Crystal & Symmetry & System & Method & Remark & Result \\
\hline
VLa$_3$O$_6$ & Cmc2$_1$, no. 36 & at T = 600 K & r2SCAN+U & - & κ$_L$ 1.6 W m⁻¹ K⁻¹; lattice thermal conductivity without isotope scattering 1.6 W m⁻¹ K⁻¹; κ$_L$ at 100 nm grain size 1.4 W m⁻¹ K⁻¹; thermal diffusivity α (lattice only) 0.66 mm²/s; constant-volume volumetric heat capacity ρc_v 2.47 MJ/(m³ K); heat-capacity-weighted phonon–phonon linewidth in per cent of frequency 6.5 \\
bixbyite Dy$_2$O$_3$ & - & antimony substituting for dysprosium, 8a site at x = 0, y = 0, z = 0, growth conditions giving the lowest defect formation energy & r2SCAN with HSE06 band edges & - & formation energy (charge +2, Fermi level at VBM) -4.83 eV; formation energy (charge -1, Fermi level at VBM) 6.13 eV; formation energy (charge -2, Fermi level at VBM) 10.49 eV \\
CrMgN$_2$ & Pna2$_1$, no. 33 & - & r²SCAN & - & ρλ product along the least favorable axis 189 ×10⁻¹⁶ Ω m²; spin polarization of the current 100 % \\
ordered Cr$_4$Al$_{0.5}$In$_{0.5}$ & P$\bar{1}$, no. 2 & - & HISS & not the ground state; doubtful & theoretical band-gap energy 0.0 eV \\